Calculated properties

We ran DFT (PBEsol) on Mg3MoN3 (space group Cmcm) and found that its unit cell volume is 321.3 Å³ and its number of atoms in the cell is 28.
We ran r2SCAN meta-GGA on RbY(SeO3)2 (space group Pnma) and found that its unit cell volume is 704.8 Å³, its number of atoms in the cell is 40 and its volume per atom is 17.62 Å³.
When Pd2GeSb (space group P2_1/c) is calculated with r2SCAN meta-GGA, the unit cell volume (16 atoms) is 295.2 Å³.
We ran MACE-MPA-0+D3(BJ) (machine-learned potential) on AsSCl (space group P3m1) (remark: doubtful: it relaxed to a cell whose proportions differ from the given one's by over 8%) and found that its unit cell volume is 73.94 Å³ and its number of formula units Z is 1.
We ran r²SCAN+rVV10 on GdSbI6 (space group C2) and found that its unit cell volume (16 atoms) is 680.0 Å³.
We ran r2SCAN meta-GGA on Ba3NTe (space group P63/mmc) and found that its unit cell volume is 324.3 Å³ and its number of atoms in the cell is 10.
When AlB2-type HfB2 (space group P6/mmm) is calculated with r2SCAN meta-GGA, the unit cell volume (3 atoms) is 29.64 Å³ and the volume per atom is 9.881 Å³.
We ran r2SCAN meta-GGA on CaSrSn2Se6 (space group Imm2) and found that its unit cell volume is 559.7 Å³, its number of atoms in the cell is 20 and its volume per atom is 27.99 Å³.
We ran AM05 on NbPdGa (space group I4mm) and found that its unit cell volume is 90.96 Å³, its number of formula units Z is 2 and its volume per atom is 15.16 Å³.
We ran r2SCAN meta-GGA on pyrochlore lutetium titanate (space group Fd-3m) and found that its unit cell volume is 999.7 Å³ and its number of atoms in the cell is 88.
We ran r2SCAN meta-GGA on barium vanadium sulfide (space group Pm-3m) (remark: doubtful) and found that its unit cell volume (5 atoms) is 107.2 Å³.
When Zn6S5Se (space group Pmm2) is calculated with r2SCAN meta-GGA, the unit cell volume is 240.8 Å³ and the number of formula units Z is 1.
We ran rev-vdW-DF2 on molybdenum dioxide (space group I4_1/amd) and found that its unit cell volume (12 atoms) is 155.2 Å³.
When Ta5Mo (space group P4/mmm) is calculated with r2SCAN meta-GGA, the unit cell volume (6 atoms) is 105.4 Å³.
When Mg3Ag4In (space group R-3m) is calculated with r2SCAN meta-GGA, the unit cell volume (hexagonal axes) is 441.1 Å³, the number of atoms in the cell is 24 and the volume per atom is 18.38 Å³.
We ran r2SCAN meta-GGA on Ca3CoO4 (space group Pmmm) and found that its unit cell volume is 101.2 Å³ and its number of formula units Z is 1.
We ran r²SCAN+SOC on ZrHfGa4 (space group P6/mmm) and found that its unit cell volume is 104.6 Å³ and its number of atoms in the cell is 6.
When PbUO4 (space group R-3m) is calculated with r²SCAN+rVV10, the unit cell volume (hexagonal axes, Z = 3) is 250.6 Å³ and the volume per atom is 13.92 Å³.
We ran r2SCAN meta-GGA on Y2SiSe (space group R-3m) and found that its unit cell volume (hexagonal axes) is 299.0 Å³ and its number of formula units Z is 3.
We ran MACE-MPA-0 (machine-learned potential) on In2PSb (space group R-3m) and found that its unit cell volume (hexagonal axes) is 299.4 Å³, its number of formula units Z is 3 and its volume per atom is 24.95 Å³.
We ran SevenNet-l3i5 (machine-learned potential) on Ru5Ni3 (space group P3m1) and found that its unit cell volume (Z = 1) is 106.0 Å³.
When RbAg2H2F (space group I4/mmm) is calculated with rSCAN, the unit cell volume (Z = 2) is 201.2 Å³.
When IrSi (space group P21/c) is calculated with r2SCAN meta-GGA, the unit cell volume (Z = 4) is 110.3 Å³.
When MgHfAu2 (space group Fm-3m) is calculated with DFT (PBEsol), the unit cell volume is 289.3 Å³, the number of atoms in the cell is 16 and the volume per atom is 18.08 Å³.